We ran r²SCAN+rVV10 on Cd$_{3}$Si$_{13}$P$_{12}$Cl$_{10}$ in P-3, No. 147 and found that its net moment is 0.00 μB/formula unit.